Q: What does DFT (r2SCAN) give for the gallium vanadium oxide GaVO$_{4}$ (space group I$\bar{4}$3d)?
A: The cell volume (72 atoms) is 1359 Å³ and the volume per atom is 18.87 Å³.